Computed values

CuMn(PO4)2 (P1, triclinic) | r²SCAN+U | theoretical band gap of the insulating spin channel 1.79 eV
Li2NpSbTe4 (P2/m, monoclinic) | r²SCAN+rVV10 | hole effective mass along [010] 0.19 m_0 | [101] hole mass 1.6 m_0
RhF3 (Cmc21) | r²SCAN | shortest Rh–F bond length 1.95 Å
CsK3Au4 (R-3m, rhombohedral) | r²SCAN | effective hole mass parallel to the ab plane 0.18 m_0 | hole effective mass along the c axis 0.17 m_0